Computed values

Q: What does r²SCAN+rVV10 give for glassy Si$_{18.3}$Y$_9$La$_{6.5}$Zr$_{2.2}$O$_{64.1}$ (remark: a learned potential made the glass)?
A: The harmonic heat capacity (100 K) is 0.209 J/(g K), the harmonic heat capacity (150 K) is 0.311 J/(g K), the harmonic heat capacity (200 K) is 0.390 J/(g K), the harmonic heat capacity (250 K) is 0.451 J/(g K), the harmonic heat capacity (300 K) is 0.500 J/(g K) and the harmonic heat capacity (400 K) is 0.569 J/(g K).

Q: What does r²SCAN+U give for BaTi2(P2O7)2 (C2/c)?
A: The elastic constant (C11) is 195 GPa, the elastic constant (C12) is 27.2 GPa, the elastic constant (C13) is 46.9 GPa, the elastic constant (C22) is 110 GPa, the elastic constant (C23) is 9.2 GPa and the elastic constant (C33) is 114 GPa.

Q: What does r²SCAN+U give for MgMnTi2O6 (R3)?
A: The elastic constant (C11) is 333 GPa, the elastic constant (C12) is 152 GPa, the elastic constant (C13) is 96.7 GPa, the elastic constant (C33) is 260 GPa, the elastic constant (C44) is 71.0 GPa and the elastic constant (C14) is 14.4 GPa.

Q: What does MACE-MPA-0 (machine-learned potential) give for tetragonal SnZnTi$_6$ (P4/mmm, #123) (-2% [001] uniaxial strain)?
A: The volume is 17.0 Å³ per atom.

Q: What does r²SCAN+U give for monoclinic CoLi$_6$OF$_6$ (C2/m, #12)?
A: The nearest neighbours (Li–F) is 1.97 Å and the nearest neighbours (Co–O) is 2.03 Å.

Q: What does r²SCAN give for orthorhombic In$_7$Ni$_2$Ca$_3$ (Cmmm, #65)?
A: The mean Bader basin volume (Ca) is 15.4 Å³, the mean Bader basin volume (Ni) is 19.1 Å³ and the mean Bader basin volume (In) is 29.2 Å³.

Q: What does r²SCAN give for Ca2Pt3InGe4 (P-4m2)?
A: The unscreened plasma energy of free electrons is 5.08 eV, the least unscreened plasma energy over polarisations is 4.31 eV, the lowest plasmon is 13.99 eV, the plasmonic quality −ε1/ε2 at 633 nm is 0.27, the sunlight absorbed by an opaque piece is 41 % and the daylight through a 10 nm film is 37 %.

Task: estimate the HISS result for a Ru$_{\mathrm{Au}}$ center in delta-SnAu (1 out of 16).
Answer: density of states within about 0.4 eV of the Fermi level 0.281 states/eV per atom